NbVW2 (space group Immm) by r2SCAN => median-to-maximum ratio of the plasma frequencies along the three principal axes 0.98, solar absorption efficiency of a flat surface 34 %, daylight transmittance at a film thickness of 200 nm 0.00 %, localised surface plasmon Q factor (−ε<sub>1</sub>/ε<sub>2</sub>) for 555 nm light 0.07, reflectivity at 555 nm 57 %, reflectance contrast between polarisations at 555 nm 2 points